DFT results

With r2SCAN+rVV10, we obtain for RhPdB (Fdd2) a net moment of 0.00 μB/formula unit.

With r²SCAN, we obtain for TaW₃B₄ (Pmm2) a magnetic moment of 0.00 μB per formula unit.

With optB86b-vdW, we obtain for Ta₃Cu₂ (I4/mmm) a total spin moment of 0.00 μB per formula unit.

Calculations on Tl₂MgSnSe₄ (I-42m) with r2SCAN+rVV10 yield a magnetic moment of 0.00 μB/formula unit.

With r2SCAN+rVV10, we obtain for Y₂BiThO₄ (P4/mmm) a magnetic moment of 0.00 μB/formula unit.

Calculations on AlB2-type CrB2 (P6/mmm) with PBE (remark: not the ground state) yield a magnetic moment of 0.56 μB/formula unit.

With optB86b-vdW, we obtain for HfTaSe₄ (P2/m) a total magnetic moment per formula unit of 0.00 μB.

Calculations on B20 CoSi with PBE yield a total spin moment of 0.00 μB per formula unit.

Calculations on Ba2CoO4 (P21/c) with r²SCAN yield a total spin moment of 0.00 μB per formula unit.

Calculations on ZrFe₂B₂ (I4/mmm) with r²SCAN yield a total spin moment of 4.0 μB/formula unit.

Calculations on Hf₃NbGaGe₇ (Imm2) with r²SCAN yield a net magnetic moment of 0.00 μB per formula unit.

With PBEsol, we obtain for BaVRuO₆ (P312) (remark: not the ground state) a net magnetic moment of 2.89 μB/formula unit.

With PBEsol, we obtain for Y₃MnFeSb₃O₁₄ (R-3m) (remark: another spin order may be lower) a net magnetic moment of 8.97 μB per formula unit.

With r²SCAN, we obtain for Tl₄PbBi₃ (I4/mmm) a net magnetic moment of 0.00 μB per formula unit.

Calculations on Zr₃VTe₈ (R-3m) with rVV10 (remark: another spin order may be lower) yield a total magnetic moment per formula unit of 1.57 μB.

With r²SCAN, we obtain for CrRh₃ (P6₃/mmc) (remark: other calculations of this phase find no net moment) a magnetic moment per formula unit of 1.51 μB.

Calculations on PbNbF6 (R-3m) with r²SCAN (remark: the magnetic order is undecided) yield a magnetic moment of 1.00 μB per formula unit.

With PBE, we obtain for CrO2Cl2 (Fdd2) a net magnetic moment of 0.00 μB/formula unit.

With r²SCAN, we obtain for KBa₂Nb₃O₉ (P-3m1) a magnetic moment per formula unit of 0.00 μB.

With r²SCAN, we obtain for BaRh2 (Fd-3m) (remark: the magnetic order is undecided) a magnetic moment per formula unit of 0.58 μB.

With HSE06, we obtain for WO₃ (Pbcm) a magnetic moment of 0.00 μB/formula unit.

With r²SCAN, we obtain for SrHf₂Pd₂ (I4/mmm) a total magnetic moment per formula unit of 0.00 μB.

With r2SCAN+rVV10, we obtain for Cs₂Cu₂MgI₃Br₃ (P2₁/m) a magnetic moment of 0.00 μB per formula unit.

Calculations on K₃VSi₂O₇ (Cmcm) with r²SCAN (remark: other calculations of this phase find no net moment) yield a total spin moment per formula unit of 2.00 μB.

Calculations on BaFeSi₄O₁₀ (P2₁2₁2) with r2SCAN+U yield a net magnetic moment of 4.0 μB per formula unit.

Calculations on NbVS4Br4 (C2) with r2SCAN+rVV10 yield a magnetic moment per formula unit of 0.00 μB.

With r2SCAN+rVV10, we obtain for Mg2PtSi (P63/mmc) a magnetic moment per formula unit of 0.00 μB.

Calculations on CuSbTeSe (Pnma) with r2SCAN+rVV10 yield a magnetic moment of 0.00 μB/formula unit.

Calculations on Ba2Mn(AsO4)2 (P21/c) with r2SCAN+U yield a net magnetic moment of 0.00 μB per formula unit.

With r2SCAN+rVV10, we obtain for ZnSiSb₂ (I-42d) a net magnetic moment of 0.00 μB per formula unit.

With r²SCAN, we obtain for GdZr₂F₁₁ (Ibam) a total magnetic moment of 7.0 μB/formula unit.

Calculations on Co₂Ge (Pnma) with PBEsol yield a magnetic moment of 0.76 μB per formula unit.